Formula	Space group	Method	Remark	Result
Pb3HfTiMnO9	No. 156	DFT-LDA	another spin order may be lower	total spin moment 3.0 μB/formula unit
Zr-Cr-Co compound ZrCr4Co	No. 123	r2SCAN meta-GGA	doubtful; another spin order may be lower	net magnetic moment 1.23 μB/formula unit
LiGaTeS	Pna21	r2SCAN+rVV10	-	net magnetic moment 0.00 μB per formula unit
strontium gold antimonide (Sr2AuSb)	No. 225	r2SCAN+rVV10	-	net magnetic moment 0.00 μB/formula unit
Sr3Er2O5Cl2	No. 139	r2SCAN meta-GGA	4f moments left out	total magnetic moment per formula unit 0.00 μB
Pr2MgNi2	P4/mbm	r2SCAN meta-GGA	4f moments left out	net moment 0.00 μB/formula unit
CsKBaMnBr6	No. 156	SCAN+rVV10	another spin order may be lower	magnetic moment per formula unit 5.00 μB
La2SnSi2	P4/mbm	r2SCAN+rVV10	-	net moment per formula unit 0.00 μB